{"compound": "Yb₂SnNbO₆", "space_group": "C2/m", "method": "r²SCAN", "EFG tensor eigenvalue Vzz for Sn [×10²¹ V/m²]": 15.5, "asymmetry parameter of the electric field gradient at Sn": 0.48, "EFG tensor eigenvalue Vzz for Nb [×10²¹ V/m²]": -6.88, "asymmetry parameter of the electric field gradient at Nb": 0.69, "modulus of the niobium nuclear quadrupole coupling e²Qq/h [MHz]": 53.2, "frequency of the uppermost Nb NQR line [MHz]": 8.52}
{"compound": "FePt4Au", "space_group": "P4/mmm", "method": "r²SCAN", "EFG tensor eigenvalue Vzz for Fe [×10²¹ V/m²]": 1.12, "asymmetry parameter of the electric field gradient at Fe": 0.00}
{"compound": "Zr₂WMn₃", "space_group": "R-3m", "method": "r²SCAN", "EFG tensor eigenvalue Vzz for Zr [×10²¹ V/m²]": 1.19, "asymmetry parameter of the electric field gradient at Zr": 0.00, "modulus of the zirconium nuclear quadrupole coupling e²Qq/h [MHz]": 5.06, "frequency of the uppermost Zr NQR line [MHz]": 1.52, "EFG tensor eigenvalue Vzz for W [×10²¹ V/m²]": 6.68, "asymmetry parameter of the electric field gradient at W": 0.00}
{"compound": "Fe₂CoAl₂B₂", "space_group": "Cmmm", "method": "r²SCAN", "EFG tensor eigenvalue Vzz for Al [×10²¹ V/m²]": -0.27, "asymmetry parameter of the electric field gradient at Al": 0.18, "modulus of the aluminum nuclear quadrupole coupling e²Qq/h [MHz]": 0.951, "frequency of the uppermost Al NQR line [MHz]": 0.284, "EFG tensor eigenvalue Vzz for B [×10²¹ V/m²]": -0.37, "asymmetry parameter of the electric field gradient at B": 0.49}
{"compound": "SrY₂PdO₆", "space_group": "P2₁/c", "method": "r²SCAN", "EFG tensor eigenvalue Vzz for Y [×10²¹ V/m²]": -9.59, "asymmetry parameter of the electric field gradient at Y": 0.90, "EFG tensor eigenvalue Vzz for Sr [×10²¹ V/m²]": -14.5, "asymmetry parameter of the electric field gradient at Sr": 0.54, "modulus of the strontium nuclear quadrupole coupling e²Qq/h [MHz]": 107, "frequency of the uppermost Sr NQR line [MHz]": 17.4}
{"compound": "MnZn₄", "space_group": "C2/m", "method": "r²SCAN", "EFG tensor eigenvalue Vzz for Mn [×10²¹ V/m²]": 1.49, "asymmetry parameter of the electric field gradient at Mn": 0.18, "modulus of the manganese nuclear quadrupole coupling e²Qq/h [MHz]": 11.9, "frequency of the uppermost Mn NQR line [MHz]": 3.53}
{"compound": "RaLaCuS₃", "space_group": "Cmcm", "method": "r2SCAN+rVV10", "EFG tensor eigenvalue Vzz for Ra [×10²¹ V/m²]": 5.26, "asymmetry parameter of the electric field gradient at Ra": 0.99, "EFG tensor eigenvalue Vzz for La [×10²¹ V/m²]": 4.59, "asymmetry parameter of the electric field gradient at La": 0.45, "modulus of the lanthanum nuclear quadrupole coupling e²Qq/h [MHz]": 22.9, "frequency of the uppermost La NQR line [MHz]": 4.79}
{"compound": "Na6HgF12", "space_group": "R-3", "method": "r²SCAN", "EFG tensor eigenvalue Vzz for Na [×10²¹ V/m²]": 0.65, "asymmetry parameter of the electric field gradient at Na": 0.73, "modulus of the sodium nuclear quadrupole coupling e²Qq/h [MHz]": 1.64, "frequency of the uppermost Na NQR line [MHz]": 0.889}
{"compound": "Sc₂HfRu₃", "space_group": "P-3m1", "method": "r²SCAN", "EFG tensor eigenvalue Vzz for Hf [×10²¹ V/m²]": 0.17, "asymmetry parameter of the electric field gradient at Hf": 0.00, "modulus of the hafnium nuclear quadrupole coupling e²Qq/h [MHz]": 13.7, "frequency of the uppermost Hf NQR line [MHz]": 2.93}
{"compound": "ScAu₄In", "space_group": "Cmmm", "method": "r²SCAN", "EFG tensor eigenvalue Vzz for Sc [×10²¹ V/m²]": -2.19, "asymmetry parameter of the electric field gradient at Sc": 0.00, "modulus of the scandium nuclear quadrupole coupling e²Qq/h [MHz]": 11.6, "frequency of the uppermost Sc NQR line [MHz]": 2.49, "EFG tensor eigenvalue Vzz for In [×10²¹ V/m²]": 3.44, "asymmetry parameter of the electric field gradient at In": 0.61}
{"compound": "CaLaPt₂P₂", "space_group": "P-3m1", "method": "r²SCAN", "EFG tensor eigenvalue Vzz for Ca [×10²¹ V/m²]": -0.86, "asymmetry parameter of the electric field gradient at Ca": 0.00, "modulus of the calcium nuclear quadrupole coupling e²Qq/h [MHz]": 0.851, "frequency of the uppermost Ca NQR line [MHz]": 0.182, "EFG tensor eigenvalue Vzz for La [×10²¹ V/m²]": -3.52, "asymmetry parameter of the electric field gradient at La": 0.00}
{"compound": "Ag₅VS₄Br₂", "space_group": "Amm2", "method": "r²SCAN", "EFG tensor eigenvalue Vzz for V [×10²¹ V/m²]": -0.45, "asymmetry parameter of the electric field gradient at V": 0.89, "modulus of the vanadium nuclear quadrupole coupling e²Qq/h [MHz]": 0.568, "frequency of the uppermost V NQR line [MHz]": 0.111, "EFG tensor eigenvalue Vzz for Br [×10²¹ V/m²]": -13.5, "asymmetry parameter of the electric field gradient at Br": 0.59}